r2SCAN+rVV10 with HSE06 band edges run on tetragonal ordered CdTe₀.₅Se₀.₅ (space group I4̄2d), interstitial selenium (Seᵢ) (remark: further charges may be stable) finished: transition level ε(+2/0) measured from the VBM = 0.23 eV, transition level ε(+2/0) measured down from the CBM = 1.24 eV
r2SCAN+SOC run on tetragonal AsBa₂BiCa₂O (space group I4mm) (remark: The undoped crystal's own electrons and holes change the coefficient by 10 μV/K or more up to 10¹⁹ per cm³ at 600 K and up to 10¹⁹ at 900 K, and the second set's often at heavier doping and lower temperature too. Those values hang on the gap, and on giving electrons and holes the same relaxation time. r2SCAN usually makes a gap too narrow. HSE06 gives these bands a gap of 0.39 eV) finished: undoped conductivity σ divided by scattering time τ at room temperature = 0.012 ×10¹⁸ per Ω m s, undoped conductivity σ divided by scattering time τ at 600 K = 0.31 ×10¹⁸ per Ω m s, undoped conductivity σ divided by scattering time τ at 900 K = 1.1 ×10¹⁸ per Ω m s